Computed values

LuO2 (space group No. 2), with the lattice vectors of LaO2
functional: PET-MAD-S 1.6 (machine-learned potential)
remark: doubtful: a control may not isolate what it is meant to, or may not be quite as described
lowest optical phonon at the zone centre (negative if imaginary): -91.84 cm⁻¹

Cu4CaP2 (space group No. 166), with the lattice vectors of CaCu4As2
functional: DFT-HSE06
lowest optical phonon at the zone centre (negative if imaginary): 18.91 cm⁻¹

In2NP (space group No. 156)
functional: DFT-PBEsol
lowest optical phonon at the zone centre (negative if imaginary): 30.42 cm⁻¹

Al2ZnSe4 (space group No. 111), uniaxial strain ∥ [110]: +1.5%, transverse dimensions constant
functional: DFT-PBEsol
lowest optical phonon at the zone centre (negative if imaginary): 77.50 cm⁻¹
mean electronic relative permittivity: 6.616
long-wavelength refractive index (mean over directions): 2.572

Ir3UB2 (space group No. 191), uniaxial strain ε = +1% along [0001]
functional: DFT-PBEsol
lowest optical phonon at the zone centre (negative if imaginary): 73.17 cm⁻¹

Zn5Au (space group No. 189), external pressure of 5 GPa
functional: DFT-r2SCAN
lowest optical phonon at the zone centre (negative if imaginary): 96.25 cm⁻¹

IrCsS2 (space group No. 166)
functional: PET-MAD-S 1.6 (machine-learned potential)
lowest optical phonon at the zone centre (negative if imaginary): 57.72 cm⁻¹

Lu2S2Te (space group No. 71)
functional: PET-OMat-S (machine-learned potential)
lowest optical phonon at the zone centre (negative if imaginary): 34.62 cm⁻¹

27R-SiC, (0001) in-plane biaxial strain of -0.8%
functional: DFT-PBEsol
lowest optical phonon at the zone centre (negative if imaginary): 98.24 cm⁻¹
mean electronic relative permittivity: 7.160
long-wavelength refractive index (mean over directions): 2.676
birefringence (extraordinary less ordinary index): 0.068
experiment: unstrained SiC (3C, F-43m): electronic permittivity = 6.52; unstrained SiC (P63mc): refractive index = 2.68 (single crystal, single value for birefringent crystal); unstrained SiC (phase not stated): size of the birefringence = 0.043 (single crystal, at 589 nm)

SnGe4Si (space group No. 44)
functional: MACE-MPA-0 (machine-learned potential)
lowest optical phonon at the zone centre (negative if imaginary): 68.36 cm⁻¹

α-Ti (space group No. 194)
functional: EAM (force field)
lowest optical phonon at the zone centre (negative if imaginary): 148.0 cm⁻¹

TiZr2Ca3N6 (space group No. 12)
functional: DFT-r2SCAN
lowest optical phonon at the zone centre (negative if imaginary): -83.32 cm⁻¹

Mg3Au2Ag3 (space group P-62m)
functional: DFT-PBEsol
lowest optical phonon at the zone centre (negative if imaginary): 57.00 cm⁻¹
resistivity from phonons at 300 K (in the basal plane): 7.102 μΩ cm
resistivity from phonons at 300 K (along c): 6.501 μΩ cm
electron-phonon coupling constant λ: 0.249
electrons' mean free path at 300 K: 18.40 nm

AlGaBAs3 (space group No. 156), external pressure of 5 GPa
functional: DFT-PBEsol
lowest optical phonon at the zone centre (negative if imaginary): 52.90 cm⁻¹
mean lattice thermal conductivity at 300 K: 27.89 W/(m K)
lattice thermal conductivity across the c axis at 300 K: 31.79 W/(m K)
lattice thermal conductivity along the c axis at 300 K: 20.10 W/(m K)
mean lattice thermal conductivity at 300 K with a single isotope of each element: 28.34 W/(m K)

GaCaLiF6 (space group No. 149)
functional: DFT-PBEsol
lowest optical phonon at the zone centre (negative if imaginary): 127.2 cm⁻¹

SnSrO3 (space group No. 148)
functional: DFT-PBEsol
lowest optical phonon at the zone centre (negative if imaginary): 131.1 cm⁻¹

HgPbSTe (space group No. 25)
functional: DFT (LDA)
lowest optical phonon at the zone centre (negative if imaginary): -42.35 cm⁻¹

ZnPt2Sc3 (space group No. 123)
functional: MACE-MPA-0 (machine-learned potential)
lowest optical phonon at the zone centre (negative if imaginary): 63.96 cm⁻¹

AlPt2Pd2 (space group No. 12)
functional: DFT-PBEsol
lowest optical phonon at the zone centre (negative if imaginary): 96.61 cm⁻¹

VAlGaInAs4 (space group No. 6), uniaxial strain ∥ [100]: +2.4%, transverse dimensions constant
functional: DFT-r2SCAN
lowest optical phonon at the zone centre (negative if imaginary): 47.88 cm⁻¹

In12AuPtSr2 (space group No. 139)
functional: DFT-PBEsol
lowest optical phonon at the zone centre (negative if imaginary): 32.64 cm⁻¹

Sn2AuCo (space group No. 164)
functional: vdW-DF
lowest optical phonon at the zone centre (negative if imaginary): 82.97 cm⁻¹

Mg2Hg4Se5Te (space group P3m1)
functional: DFT-r2SCAN
lowest optical phonon at the zone centre (negative if imaginary): 15.76 cm⁻¹

Pt2YLa (space group No. 38), (001) in-plane biaxial strain of +1.6%
functional: DFT-HSE06
lowest optical phonon at the zone centre (negative if imaginary): 63.13 cm⁻¹

ZnNaCs2F6 (space group No. 225), external pressure of 4 GPa
functional: optPBE-vdW
lowest optical phonon at the zone centre (negative if imaginary): 86.14 cm⁻¹

LaNiZnGe (space group R3m)
functional: PET-OMat-S (machine-learned potential)
lowest optical phonon at the zone centre (negative if imaginary): 98.00 cm⁻¹

Al2Cu2Ag2ZrHf (space group No. 115)
functional: DFT-PBEsol
lowest optical phonon at the zone centre (negative if imaginary): 41.90 cm⁻¹
resistivity from phonons at 300 K (in the basal plane): 24.00 μΩ cm
resistivity from phonons at 300 K (along c): 25.05 μΩ cm
electron-phonon coupling constant λ: 0.483
electrons' mean free path at 300 K: 5.450 nm

Zn2HgSeTe2 (space group No. 44), uniaxial strain ε = -0.5% along [010]
functional: PET-MAD-S 1.6+D3(BJ) (machine-learned potential)
lowest optical phonon at the zone centre (negative if imaginary): 31.22 cm⁻¹

NaLi2As (space group R3m)
functional: DFT-PBEsol
remark: doubtful: two programs disagree under PBEsol
lowest optical phonon at the zone centre (negative if imaginary): 117.3 cm⁻¹

V2PtSi2 (space group Immm), on the lattice of V2NiSi2
functional: DFT-HSE06
lowest optical phonon at the zone centre (negative if imaginary): 68.60 cm⁻¹

Ni2MoMgC (space group No. 123)
functional: DFT-PBEsol
lowest optical phonon at the zone centre (negative if imaginary): 118.9 cm⁻¹

Pb2CaF6 (space group No. 71), with the lattice vectors of SrPb2F6
functional: DFT-r2SCAN
lowest optical phonon at the zone centre (negative if imaginary): 42.22 cm⁻¹
mean electronic relative permittivity: 2.820
long-wavelength refractive index (mean over directions): 1.679